Calculated properties

formula; space group; system; functional; magnetic ions' share of the states at the poorer edge of the gap by DMFT, taken as 0 if there is no gap or a wide band sets it [%]
Ti4Fe8Sn3Sb; Pm-3m, no. 221; double counting: fixed, bands: r2scan, kelvin: 600; r²SCAN+DMFT at 600 K with a fixed double counting; 0.00